According to r²SCAN+rVV10, hexagonal NiTe has a density of 8.59 g/cm³, an energy above competing phases of 35 meV/atom, a cohesive energy of 3.88 eV/atom and a states at Fermi level of 0.65 per eV per atom. Experiment gives it a density of 8.08 g/cm³ (NiAs type, powder, pycnometry) and a cohesive energy of 660 kJ/mol (heats of formation).

At the r²SCAN+D4 level, ZrAs3 [Pnma] shows a density of 6.36 g/cm³, an energy above competing phases of 52 meV/atom and a states at Fermi level of 0.16 per eV per atom.

According to r²SCAN+rVV10, ReBr4 [C2/m, #12] has a density of 6.29 g/cm³, an energy above competing phases of 14 meV/atom and a cohesive energy of 3.16 eV/atom. As measured, ReBr4 (phase not stated) has a density of 5.47 g/cm³.

At the r²SCAN level, Y2ZnIn [Imm2] shows a density of 5.998 g/cm³, a mean distance to the nearest neighbour of 2.953 Å, a lattice constant a of 3.704 Å, a lattice constant b of 4.979 Å, a lattice constant c of 10.75 Å and a shortest distance from In to another atom of 2.768 Å.

At the r²SCAN level, CdZn3O4 [P3m1, #156] shows a density of 6.02 g/cm³, an energy above competing phases of 55 meV/atom and a cohesive energy of 3.57 eV/atom.

According to r²SCAN, Sc6ZnTe2 [P-62m] has a density of 4.88 g/cm³, an energy above competing phases of 12 meV/atom, a cohesive energy of 4.06 eV/atom and a states at Fermi level of 0.98 per eV per atom.

At the r²SCAN+rVV10 level, MnPo2 [P-3m1, #164] shows a density of 9.01 g/cm³, an energy above competing phases of -10 meV/atom, a cohesive energy of 3.01 eV/atom and a states at Fermi level of 0.43 per eV per atom.

According to r²SCAN, CoTi2WN5 [P-1, #2] has a density of 7.15 g/cm³ and a cohesive energy of 6.05 eV/atom.

According to r²SCAN+rVV10, anti-Ruddlesden–Popper Ca4As2O [I4/mmm] has a density of 3.47 g/cm³, an energy above competing phases of -54 meV/atom and a cohesive energy of 4.53 eV/atom.

According to r²SCAN+rVV10, melt-quenched amorphous Si33.9Zr7.4O10.6N48.1 (remark: a learned potential made the glass) has a density of 3.470 g/cm³, a Young's modulus of 194.541 GPa, a mean coordination of the cations of 4.283, a mean bond length of 1.826 Å and a formation energy of -1.481 eV/atom.

At the r²SCAN level, kesterite-type CuZn2InS4 shows a density of 4.46 g/cm³, an energy above competing phases of 4 meV/atom and a cohesive energy of 3.44 eV/atom.

At the GGA-PBEsol level, MnRu2PtNi4 [P4/mmm, #123] shows a density of 11.96 g/cm³, a mean distance to the nearest neighbour of 2.544 Å, a lattice constant a of 3.649 Å, a lattice constant c of 7.166 Å and a mean distance from the Ru site to its 12 nearest neighbours of 2.565 Å.

At the r²SCAN+rVV10 level, melt-quenched amorphous Ge-Ta-Zr-Te-O (cation ratio Ge:Ta:Zr:Te = 59:31:5:5) (remark: a learned potential made the glass) shows a density of 5.33 g/cm³.

According to r²SCAN, Ba3YN3 [P63/mmc, #194] has a density of 4.71 g/cm³, an energy above competing phases of 390 meV/atom, a cohesive energy of 4.13 eV/atom and a states at Fermi level of 0.45 per eV per atom.

At the r²SCAN level, NiPd3Pt4 [C2/m, #12] shows a density of 16.4 g/cm³.

At the r²SCAN level, Ca2AgWO6 [P21/c, #14] (remark: elastically unstable) shows a density of 6.20 g/cm³.

At the r²SCAN level, RhO2 [P42/mnm, #136] shows a density of 7.18 g/cm³, an energy above competing phases of -206 meV/atom, a cohesive energy of 4.66 eV/atom and a states at Fermi level of 0.44 per eV per atom. In experiments on it, the density is 7.2 g/cm³ (tetragonal, 298 K).

According to r²SCAN, Sr4LaO(BO3)3 [Cm, #8] has a density of 4.32 g/cm³, an energy above competing phases of 9 meV/atom and a cohesive energy of 6.37 eV/atom.

At the r²SCAN level, ZnSi2O5 [Pnnm, #58] shows a density of 3.82 g/cm³, an energy above competing phases of 264 meV/atom and a cohesive energy of 5.55 eV/atom.

At the r²SCAN level, BaTiO3 [P63/mmc] shows a density of 5.280 g/cm³, a mean distance to the nearest neighbour of 2.151 Å, a lattice constant a of 5.788 Å, a lattice constant c of 5.056 Å and a mean distance from the Ti site to its 6 nearest neighbours of 1.965 Å. Experiment gives BaTiO3 (phase not stated) a density of 6.02 g/cm³ (with 0.45 wt% Fe2O3).

According to r²SCAN, Nb4Co3Ni3Ga2 [Pm] has a density of 9.116 g/cm³, a mean distance to the nearest neighbour of 2.480 Å, a lattice constant a of 4.842 Å, a lattice constant b of 7.674 Å, a lattice constant c of 4.867 Å and a β of the conventional cell of 119.5 °.

At the r²SCAN+rVV10 level, melt-quenched amorphous Hf-Sc-O (cation ratio Hf:Sc = 67:33) (remark: a learned potential made the glass) shows a density of 7.841 g/cm³, a Young's modulus of 138.917 GPa, a mean coordination of the cations of 6.310, a mean bond length of 2.107 Å and a formation energy of -3.747 eV/atom.

At the r²SCAN+rVV10 level, Ta7BS2 [I4/mmm, #139] shows a density of 13.46 g/cm³, an energy above competing phases of 148 meV/atom, a cohesive energy of 7.58 eV/atom and a states at Fermi level of 0.50 per eV per atom.

According to r²SCAN, Ag2SiTe2S [Cmc21] has a density of 5.45 g/cm³, an energy above competing phases of 96 meV/atom and a cohesive energy of 3.16 eV/atom.

According to r²SCAN, Be3Zr2O7 [P-421m, #113] has a density of 4.84 g/cm³, an energy above competing phases of 111 meV/atom and a cohesive energy of 6.80 eV/atom.

According to r²SCAN, NbCu3 [Fm-3m, #225] has a density of 8.962 g/cm³, a mean distance to the nearest neighbour of 2.574 Å, a lattice constant a of 5.945 Å and a mean distance from the Cu site to its 12 nearest neighbours of 2.707 Å.

At the r²SCAN+rVV10 level, melt-quenched amorphous Si33.4Zr6.9O17.9N41.8 (remark: a learned potential made the glass) shows a density of 3.455 g/cm³, a Young's modulus of 190.329 GPa, a mean coordination of the cations of 4.324, a mean bond length of 1.823 Å and a formation energy of -1.672 eV/atom.

According to r²SCAN, LaCuIn [P-62m, #189] has a density of 7.47 g/cm³, an energy above competing phases of 2 meV/atom, a cohesive energy of 3.87 eV/atom and a states at Fermi level of 0.55 per eV per atom.

At the r²SCAN+rVV10 level, Sc2Zr2O [Fd-3m] shows a density of 4.66 g/cm³, an energy above competing phases of 287 meV/atom, a cohesive energy of 5.68 eV/atom and a states at Fermi level of 1.04 per eV per atom.

According to r²SCAN+U, NiCrRhO4 [Imma, #74] has a density of 6.24 g/cm³ and an energy above competing phases of 17 meV/atom.

At the r²SCAN+rVV10 level, melt-quenched amorphous Al-Hf-O (cation ratio Al:Hf = 60:40) (remark: a learned potential made the glass) shows a density of 6.220 g/cm³, a Young's modulus of 161.307 GPa, a mean coordination of the cations of 5.382, a mean bond length of 1.955 Å and a formation energy of -3.444 eV/atom.

According to r²SCAN+U, double perovskite Ba2CoReO6 has a density of 7.71 g/cm³ and an energy above competing phases of 12 meV/atom.